Simulation summary

* RuNiAgAl2 [I4mm], +2.25% biaxial strain in the (001) plane, other dimensions held: DFT (r2SCAN) Drude plasma energy (mean over directions) 4.772 eV, Drude plasma energy (in the basal plane) 4.987 eV, Drude plasma energy (along c) 4.312 eV, resistivity times mean free path, ρλ (mean over directions) 13.12 10⁻¹⁶ Ω m², resistivity times mean free path, ρλ (in the basal plane) 11.75 10⁻¹⁶ Ω m², resistivity times mean free path, ρλ (along c) 17.11 10⁻¹⁶ Ω m²